Formula, Symmetry, Functional, Remark, ΔH_mix relative to ScGaAl2O6 (Cm) and ScInAl2O6 (Cm) [meV/atom]
Al4GaInSc2O12, P1, PBE, doubtful: it includes the strain energy of another functional's geometry, 1.145